DFT results

Calculations on Fe4RhPt in #216 with r²SCAN yield a zz component of the Fe electric-field-gradient tensor in its principal axis system of -6.54 ×10²¹ V/m², a η of the EFG at Fe of 0.00, a zz component of the Rh electric-field-gradient tensor in its principal axis system of 0.00 ×10²¹ V/m² and a zz component of the Pt electric-field-gradient tensor in its principal axis system of 0.00 ×10²¹ V/m².
Calculations on the (010) surface of MgCd3S2Te2 in Cm (8.7 Å film) with HSE yield a calculated band gap of 2.65 eV.